Computed values

* ScCaB3O7 (#4): r2SCAN, harmonic, at constant volume harmonic heat capacity at 298 K by r2SCAN 170 J/(mol K)
* HgNa3F7 (#1): r2SCAN, harmonic, at constant volume harmonic heat capacity at 298 K by r2SCAN 246 J/(mol K)
* TiZr15Zn16N32 (#6): r2SCAN, harmonic, at constant volume harmonic heat capacity at 298 K by r2SCAN 1222 J/(mol K)
* defect chalcopyrite zinc aluminum telluride (ZnAl2Te4): r2SCAN+rVV10, harmonic, at constant volume harmonic heat capacity at 298 K by r2SCAN 163.1 J/(mol K)
* monoclinic double perovskite NbScSr2O6: r2SCAN, harmonic, at constant volume harmonic heat capacity at 298 K by r2SCAN 201 J/(mol K)
* Ga2Y (#191), element: Ga: r2SCAN, harmonic, at constant volume harmonic heat capacity at 298 K by r2SCAN 71.1 J/(mol K)
* Zr2TaSi2 (P4/mbm): r2SCAN, harmonic, at constant volume harmonic heat capacity at 298 K by r2SCAN 110.5 J/(mol K)
* Mg3CuO4 (#140): r2SCAN, harmonic, at constant volume harmonic heat capacity at 298 K by r2SCAN 152.8 J/(mol K)
* SnAu2Sr2 (#71): r2SCAN, harmonic, at constant volume harmonic heat capacity at 298 K by r2SCAN 123.0 J/(mol K)
* Sc2Zn4AgNaO8 (#166): r2SCAN, harmonic, at constant volume harmonic heat capacity at 298 K by r2SCAN 320 J/(mol K)
* In2Cs8O7 (#14): r2SCAN, harmonic, at constant volume harmonic heat capacity at 298 K by r2SCAN 391 J/(mol K)
* Dy2Tb3Te6 (#12): r2SCAN+rVV10, harmonic, at constant volume harmonic heat capacity at 298 K by r2SCAN 268 J/(mol K)
* SnNb2 (#139): r2SCAN, harmonic, at constant volume harmonic heat capacity at 298 K by r2SCAN 70.8 J/(mol K)
* ZnSiAsP (#24): r2SCAN, harmonic, at constant volume harmonic heat capacity at 298 K by r2SCAN 86.4 J/(mol K)
* Pt4KGe2 (#136): r2SCAN, harmonic, at constant volume harmonic heat capacity at 298 K by r2SCAN 168.0 J/(mol K)
* CaScMg7Sn (P4/mmm): r2SCAN, harmonic, at constant volume harmonic heat capacity at 298 K by r2SCAN 236 J/(mol K)
* In2Hg2S (#166): r2SCAN, harmonic, at constant volume harmonic heat capacity at 298 K by r2SCAN 122.5 J/(mol K)
* ScNiB2 (Pnma): r2SCAN, harmonic, at constant volume harmonic heat capacity at 298 K by r2SCAN 72.4 J/(mol K)
* Nb2Ba3S7 (#139): r2SCAN, harmonic, at constant volume harmonic heat capacity at 298 K by r2SCAN 277 J/(mol K)
* Sc2MgS3 (#164): r2SCAN, harmonic, at constant volume harmonic heat capacity at 298 K by r2SCAN 133.8 J/(mol K)
* Tl2GeTe4 (#62), element: Tl: r2SCAN+rVV10, harmonic, at constant volume harmonic heat capacity at 298 K by r2SCAN 170.8 J/(mol K)
* TiGa4O8 (#12): r2SCAN, harmonic, at constant volume harmonic heat capacity at 298 K by r2SCAN 237 J/(mol K)
* SnGa3Cu3Se8 (#81): r2SCAN, harmonic, at constant volume harmonic heat capacity at 298 K by r2SCAN 356 J/(mol K)
* Li2SiO3 (Cmc21): r2SCAN, harmonic, at constant volume harmonic heat capacity at 298 K by r2SCAN 97.2 J/(mol K); vs experiment: heat capacity 99.1 J/(mol K) (298 K)